NiCrF₆ (R3̄, rhombohedral), using the NiMoF₆ cell parameters by DFT (PBEsol) → softest optical mode frequency at q = 0 (negative if unstable) 95.97 1/cm
VS₂H (R3m, rhombohedral) by rVV10 → me* 1.03 m0